Simulation summary

BaLaInO4 [P21/c, monoclinic]; HSE06 hybrid DFT; calculated band gap: 4.22 eV
Y2AgSi3 [Fmmm, orthorhombic]; r2SCAN meta-GGA; calculated band gap: 0.00 eV
NaPb2PuBr8 [P-1]; r²SCAN+rVV10; calculated band gap: 1.06 eV
HfPd3Zn2 [P4/mmm], on the lattice of NbPd3Zn2; r2SCAN meta-GGA; calculated band gap: 0.00 eV